{"compound": "InSe", "space_group": "Pmmn", "method": "r²SCAN+rVV10", "bulk resistivity times mean free path along the axis where the product is largest [×10⁻¹⁶ Ω m²]": 229}
{"compound": "Co₇Nb₂", "space_group": "No. 12", "system": "(001)-oriented surface, 17.5-Å-thick slab", "method": "BEEF-vdW", "E_vac − E_F [eV]": 5.02}
{"compound": "CaIn₂La", "space_group": "No. 139", "method": "r²SCAN", "modulus of rigidity [GPa]": 26.1, "Young's modulus E [GPa]": 66.0, "Poisson ratio": 0.26, "mass per unit volume [g cm⁻³]": 5.74, "incompressibility K [GPa]": 46.4, "universal anisotropic index": 0.38}
{"compound": "GeRuV₂", "space_group": "No. 11", "method": "r²SCAN", "D(E_F) [per eV per atom]": 0.67}
{"compound": "CeCl₄F₂Rb₂", "space_group": "No. 12", "method": "HSE06", "calculated smallest valence-to-conduction band separation at the same k-point [eV]": 3.26, "calculated band gap with SOC [eV]": 3.19}
{"compound": "Bi₂S₄Sr", "space_group": "No. 63", "method": "r²SCAN+rVV10", "bulk modulus B_0 [GPa]": 63}
{"compound": "Ca₂IrNiO₆", "space_group": "No. 12", "method": "r²SCAN+U", "electron effective mass [mₑ]": 2.40}
{"compound": "CCr₂Ga MAX phase", "system": "Au replacing Ga, 1 in every 8 substituted", "method": "r²SCAN", "electronic DOS in a window of about ±0.4 eV centered on the Fermi energy [states/eV per atom]": 0.746, "degree of spin polarisation around E_F [%]": 48.65, "cell spin magnetic moment [μB]": 30.41, "maximum local spin moment [μB]": 2.206}
{"compound": "ordered HgSe₀.₂Te₀.₈", "space_group": "No. 82", "method": "PBEsol", "G_VRH [GPa]": 14.19, "Hill-averaged Young's modulus [GPa]": 38.42, "C11 [GPa]": 58.90, "C12 [GPa]": 33.53, "C13 [GPa]": 38.42, "C33 [GPa]": 54.32}
{"compound": "LiBaSb", "space_group": "P63/mmc", "system": "(10-12) surface, ending in LiSb over 2 Ba", "method": "r²SCAN+rVV10", "average surface stress (f_xx + f_yy)/2 (positive in tension) [N/m]": 0.1}
{"compound": "Cl₂SeSn₂", "space_group": "No. 166", "method": "r²SCAN+rVV10", "energy above hull (E_hull) [meV atom⁻¹]": 97, "cohesive energy (E_coh) [eV per atom]": 3.28, "mass per unit volume [g cm⁻³]": 4.52, "heat of formation with spin-orbit effects included [eV per atom]": -0.814}
{"compound": "NiSi(111) covered by Ag(111)", "method": "r²SCAN+rVV10", "work of separation [J m⁻²]": 2.22, "interfacial work of adhesion (bounded above by 2γ of the metal) [J m⁻²]": 2.22, "wetting angle θ [°]": 38, "equilibrium interfacial distance d_0 [Å]": 1.87}
{"compound": "N₂TiZn", "space_group": "No. 122", "system": "(101)-oriented surface, terminated by a half layer of N over Zn, from the bulk band edges", "method": "r²SCAN", "surface electron affinity (EA) [eV]": 4.23}
{"compound": "GaSe(0001) [P6̄m2] grown on trigonal CaI₂(0001)", "method": "r²SCAN+rVV10", "work of separation [J m⁻²]": 0.163, "minimum interfacial distance [Å]": 3.88, "interfacial dipole [eV]": 0.153}
{"compound": "BiIn₇", "space_group": "No. 225", "method": "r²SCAN", "real part of the dielectric constant at a wavelength of 633 nm": -40, "ε_2 at 633 nm": 25}
{"compound": "BiAl(BO3)2", "space_group": "C2", "method": "r²SCAN", "remark": "signs depend on the cell's orientation", "piezoelectric stress coefficient e14 [C m⁻²]": -0.04, "piezoelectric stress coefficient e16 [C m⁻²]": -0.90, "piezoelectric stress coefficient e21 [C m⁻²]": -0.94, "piezoelectric stress coefficient e22 [C m⁻²]": -0.57, "piezoelectric stress coefficient e23 [C m⁻²]": -0.36, "piezoelectric stress coefficient e25 [C m⁻²]": 0.31}
{"compound": "C16H20Fe4MoN4O20", "space_group": "I-42m", "method": "r²SCAN+rVV10", "in-plane (ab) hole effective mass [mₑ]": 24, "hole effective mass along [001] [mₑ]": 11}
{"compound": "F₆NaRb₂Tl", "space_group": "No. 225", "method": "r²SCAN", "electron density-of-states effective mass [mₑ]": 0.76, "effective DOS N_c (T = 300 K) [cm^-3]": 1.7e+19, "ΔE to next CB [eV]": 4.68, "effective mass of a hole (m*_h) [mₑ]": 16, "density of states effective mass of holes [mₑ]": 32, "VB effective density of states at 300 K [cm^-3]": 4.6e+21}
{"compound": "Pt4Cu2Al9", "space_group": "P3m1", "system": "Ga substituting for Al (site 6 of 9), 1 in 27", "method": "PBEsol", "ΔE_sub [eV]": 0.40}
{"compound": "Li₉Mn₁₀O₂₀", "space_group": "No. 1", "method": "r²SCAN+U", "mass per unit volume [g cm⁻³]": 4.22, "E_compound − E_competing phases [meV atom⁻¹]": 52}
{"compound": "K₂Np₂PuS₆", "space_group": "No. 12", "method": "r²SCAN+rVV10", "N(E_F) with SOC [per eV per atom]": 0.62}
{"compound": "Cl₉Cs₃NpTl₂", "space_group": "No. 164", "method": "r²SCAN+rVV10", "energy above hull (E_hull) [meV atom⁻¹]": 82, "cohesive energy (E_coh) [eV per atom]": 3.58, "mass per unit volume [g cm⁻³]": 3.98, "heat of formation with spin-orbit effects included [eV per atom]": -1.970}
{"compound": "AlZr₂", "space_group": "No. 140", "measured": "AlZr2 (phase not stated): density 5.654 g/cm³ (X-ray density)", "method": "r²SCAN", "mass per unit volume [g cm⁻³]": 5.51, "E_compound − E_competing phases [meV atom⁻¹]": 47, "cohesive energy (E_coh) [eV per atom]": 5.35, "total density of states (TDOS) at E_F [per eV per atom]": 0.94}
{"compound": "BaMgPt", "space_group": "Pnma", "method": "r²SCAN", "bulk resistivity times mean free path along the axis where the product is largest [×10⁻¹⁶ Ω m²]": 33.3}